First-principles data

NaYP4O12 in Cc by r2SCAN+rVV10 → magnetic moment 0.00 μB/formula unit
ZrMn2Pt9 in P4/mmm by DFT-r2SCAN → magnetic moment 9.37 μB/formula unit
NbNi4Rh in F-43m by DFT-r2SCAN → magnetic moment 1.8 μB/formula unit
CuTiS2 in P3m1 by DFT-r2SCAN → magnetic moment 1.0 μB/formula unit
lithium chromite in P2/c by DFT-PBEsol → magnetic moment 0.00 μB/formula unit
FeTi6TaO16 in C2/m by r2SCAN+U → magnetic moment 0.00 μB/formula unit
TlIn5S6 in P21/m by DFT-r2SCAN → magnetic moment 0.00 μB/formula unit
L12 VPt3 by DFT-PBEsol → magnetic moment 1.24 μB/formula unit
HgZrF6 in I4122 by DFT-r2SCAN → magnetic moment 0.00 μB/formula unit
calcium manganate in I4/mcm by PBEsol+U → magnetic moment 0.00 μB/formula unit
BaDy2CuO5 in Pnma by DFT-PBEsol (remark: in its own antiferromagnetic order; 4f moments left out) → magnetic moment 0.00 μB/formula unit
TmCuGe in P6_3mc by DFT-PBEsol (remark: other calculations of this phase find no net moment) → magnetic moment 1.58 μB/formula unit